* amorphous SiO2/largely crystalline HfO2 with an oxide layer of 75% Tl and 25% La: r²SCAN (remark: a learned potential made the glass) threshold shift -1.090 V, added thickness 2.703 Å, energy per cation from its crystalline oxide -0.624 eV
* amorphous SiO2/predominantly crystalline HfO2 with an oxide layer of 50% lanthanum and 50% niobium at 10.9×10¹⁴ cations/cm²: r²SCAN (remark: a learned potential made the glass; this method failed its lab check) threshold shift -0.447 V, added thickness 4.671 Å, energy per cation from its crystalline oxide -0.347 eV
* amorphous SiO2/predominantly crystalline HfO2 with an oxide layer of 50% silver and 50% dysprosium: r²SCAN (remark: a learned potential made the glass) threshold shift -0.834 V, added thickness 2.237 Å, energy per cation from its crystalline oxide 0.006 eV